{"formula": "tetragonal CrInMgO4", "sg": "P4_122, tetragonal", "xc": "r2SCAN+U", "per-axis rms displacement of Mg atoms from equilibrium at 0 K [Å]": 0.049, "per-axis rms displacement of In atoms from equilibrium at 0 K [Å]": 0.033, "per-axis rms displacement of Cr atoms from equilibrium at 0 K [Å]": 0.036, "per-axis rms displacement of O atoms from equilibrium at 0 K [Å]": 0.052}
{"formula": "SrZrGeO5", "sg": "C2/c", "xc": "r2SCAN", "per-axis rms displacement of Sr atoms from equilibrium at 0 K [Å]": 0.047, "per-axis rms displacement of Zr atoms from equilibrium at 0 K [Å]": 0.034, "per-axis rms displacement of Ge atoms from equilibrium at 0 K [Å]": 0.035, "per-axis rms displacement of O atoms from equilibrium at 0 K [Å]": 0.059}
{"formula": "alpha-GaLiO2", "sg": "R-3m, rhombohedral", "xc": "r2SCAN", "per-axis rms displacement of Li atoms from equilibrium at 0 K [Å]": 0.089, "per-axis rms displacement of Ga atoms from equilibrium at 0 K [Å]": 0.035, "per-axis rms displacement of O atoms from equilibrium at 0 K [Å]": 0.051}
{"formula": "monoclinic C4H6CuO6", "sg": "P2_1/c, monoclinic", "xc": "r2SCAN+rVV10", "per-axis rms displacement of Cu atoms from equilibrium at 0 K [Å]": 0.049, "per-axis rms displacement of H atoms from equilibrium at 0 K [Å]": 0.136, "per-axis rms displacement of C atoms from equilibrium at 0 K [Å]": 0.064, "per-axis rms displacement of O atoms from equilibrium at 0 K [Å]": 0.067}
{"formula": "hexagonal Be5Hf", "sg": "P6/mmm, hexagonal", "xc": "r2SCAN", "per-axis rms displacement of Hf atoms from equilibrium at 0 K [Å]": 0.029, "per-axis rms displacement of Be atoms from equilibrium at 0 K [Å]": 0.063}
{"formula": "hexagonal CuGd3GeS7", "sg": "P6_3, hexagonal", "xc": "r2SCAN", "per-axis rms displacement of Gd atoms from equilibrium at 0 K [Å]": 0.036, "per-axis rms displacement of Cu atoms from equilibrium at 0 K [Å]": 0.049, "per-axis rms displacement of Ge atoms from equilibrium at 0 K [Å]": 0.040, "per-axis rms displacement of S atoms from equilibrium at 0 K [Å]": 0.050}
{"formula": "triclinic Zr3Lu4O12", "sg": "P-1, triclinic", "xc": "r2SCAN", "per-axis rms displacement of Lu atoms from equilibrium at 0 K [Å]": 0.029, "per-axis rms displacement of Zr atoms from equilibrium at 0 K [Å]": 0.033, "per-axis rms displacement of O atoms from equilibrium at 0 K [Å]": 0.054}
{"formula": "monoclinic CdCu2SiTe2S2", "sg": "C2, monoclinic", "xc": "r2SCAN", "per-axis rms displacement of Cu atoms from equilibrium at 0 K [Å]": 0.054, "per-axis rms displacement of Cd atoms from equilibrium at 0 K [Å]": 0.046, "per-axis rms displacement of Si atoms from equilibrium at 0 K [Å]": 0.049, "per-axis rms displacement of Te atoms from equilibrium at 0 K [Å]": 0.039, "per-axis rms displacement of S atoms from equilibrium at 0 K [Å]": 0.051}
{"formula": "rhombohedral MnRb4Br6", "sg": "R-3c, rhombohedral", "xc": "r2SCAN+U+rVV10", "per-axis rms displacement of Rb atoms from equilibrium at 0 K [Å]": 0.057, "per-axis rms displacement of Mn atoms from equilibrium at 0 K [Å]": 0.053, "per-axis rms displacement of Br atoms from equilibrium at 0 K [Å]": 0.054}
{"formula": "Ba5As3O12Cl apatite", "xc": "r2SCAN", "per-axis rms displacement of Ba atoms from equilibrium at 0 K [Å]": 0.038, "per-axis rms displacement of As atoms from equilibrium at 0 K [Å]": 0.038, "per-axis rms displacement of O atoms from equilibrium at 0 K [Å]": 0.067, "per-axis rms displacement of Cl atoms from equilibrium at 0 K [Å]": 0.060}
{"formula": "tetragonal ZnCaAsF", "sg": "P4/nmm, tetragonal", "xc": "r2SCAN", "per-axis rms displacement of Ca atoms from equilibrium at 0 K [Å]": 0.053, "per-axis rms displacement of Zn atoms from equilibrium at 0 K [Å]": 0.048, "per-axis rms displacement of As atoms from equilibrium at 0 K [Å]": 0.042, "per-axis rms displacement of F atoms from equilibrium at 0 K [Å]": 0.062}
{"formula": "LiNbO3-type ZnPbO3", "sg": "R3c, rhombohedral", "xc": "r2SCAN", "per-axis rms displacement of Pb atoms from equilibrium at 0 K [Å]": 0.028, "per-axis rms displacement of Zn atoms from equilibrium at 0 K [Å]": 0.043, "per-axis rms displacement of O atoms from equilibrium at 0 K [Å]": 0.057}
{"formula": "hexagonal ZrO", "xc": "r2SCAN", "per-axis rms displacement of Zr atoms from equilibrium at 0 K [Å]": 0.031, "per-axis rms displacement of O atoms from equilibrium at 0 K [Å]": 0.051}
{"formula": "orthorhombic Cu2SiSe3", "sg": "Cmc2_1, orthorhombic", "xc": "r2SCAN", "per-axis rms displacement of Cu atoms from equilibrium at 0 K [Å]": 0.053, "per-axis rms displacement of Si atoms from equilibrium at 0 K [Å]": 0.049, "per-axis rms displacement of Se atoms from equilibrium at 0 K [Å]": 0.042}
{"formula": "Heusler MnRu2Ge", "xc": "r2SCAN", "per-axis rms displacement of Ru atoms from equilibrium at 0 K [Å]": 0.033, "per-axis rms displacement of Mn atoms from equilibrium at 0 K [Å]": 0.037, "per-axis rms displacement of Ge atoms from equilibrium at 0 K [Å]": 0.036}
{"formula": "hexagonal Ir2ZrK3O9", "sg": "P6_3/mmc, hexagonal", "xc": "r2SCAN", "per-axis rms displacement of K atoms from equilibrium at 0 K [Å]": 0.059, "per-axis rms displacement of Zr atoms from equilibrium at 0 K [Å]": 0.034, "per-axis rms displacement of Ir atoms from equilibrium at 0 K [Å]": 0.026, "per-axis rms displacement of O atoms from equilibrium at 0 K [Å]": 0.058}
{"formula": "cubic Rb2B12H12", "sg": "Fm-3, cubic", "xc": "r2SCAN", "per-axis rms displacement of Rb atoms from equilibrium at 0 K [Å]": 0.057, "per-axis rms displacement of B atoms from equilibrium at 0 K [Å]": 0.067, "per-axis rms displacement of H atoms from equilibrium at 0 K [Å]": 0.139}
{"formula": "monoclinic Ba2GeSe2S2", "sg": "P2_1/m, monoclinic", "xc": "r2SCAN+rVV10", "per-axis rms displacement of Ba atoms from equilibrium at 0 K [Å]": 0.042, "per-axis rms displacement of Ge atoms from equilibrium at 0 K [Å]": 0.042, "per-axis rms displacement of Se atoms from equilibrium at 0 K [Å]": 0.050, "per-axis rms displacement of S atoms from equilibrium at 0 K [Å]": 0.055}
{"formula": "cubic PdCs2I6", "sg": "Fm-3m, cubic", "xc": "r2SCAN+rVV10", "per-axis rms displacement of Cs atoms from equilibrium at 0 K [Å]": 0.052, "per-axis rms displacement of Pd atoms from equilibrium at 0 K [Å]": 0.039, "per-axis rms displacement of I atoms from equilibrium at 0 K [Å]": 0.050}
{"formula": "zinc blende BePo", "sg": "F-43m, cubic", "xc": "r2SCAN", "per-axis rms displacement of Be atoms from equilibrium at 0 K [Å]": 0.072, "per-axis rms displacement of Po atoms from equilibrium at 0 K [Å]": 0.034}
{"formula": "Fe2CuGe2", "sg": "Pmma", "xc": "r2SCAN", "per-axis rms displacement of Fe atoms from equilibrium at 0 K [Å]": 0.040, "per-axis rms displacement of Cu atoms from equilibrium at 0 K [Å]": 0.046, "per-axis rms displacement of Ge atoms from equilibrium at 0 K [Å]": 0.041}
{"formula": "tetragonal ordered Ga0.5Al0.5Sb", "sg": "P-4m2, tetragonal", "xc": "r2SCAN+rVV10", "per-axis rms displacement of Ga atoms from equilibrium at 0 K [Å]": 0.045, "per-axis rms displacement of Al atoms from equilibrium at 0 K [Å]": 0.054, "per-axis rms displacement of Sb atoms from equilibrium at 0 K [Å]": 0.039}
{"formula": "tetragonal Mn2CaBaO5", "sg": "P4/mmm, tetragonal", "xc": "r2SCAN+U", "per-axis rms displacement of Ba atoms from equilibrium at 0 K [Å]": 0.034, "per-axis rms displacement of Ca atoms from equilibrium at 0 K [Å]": 0.045, "per-axis rms displacement of Mn atoms from equilibrium at 0 K [Å]": 0.036, "per-axis rms displacement of O atoms from equilibrium at 0 K [Å]": 0.057}
{"formula": "orthorhombic ZnBaO2", "sg": "Cmcm, orthorhombic", "xc": "r2SCAN", "per-axis rms displacement of Ba atoms from equilibrium at 0 K [Å]": 0.037, "per-axis rms displacement of Zn atoms from equilibrium at 0 K [Å]": 0.041, "per-axis rms displacement of O atoms from equilibrium at 0 K [Å]": 0.062}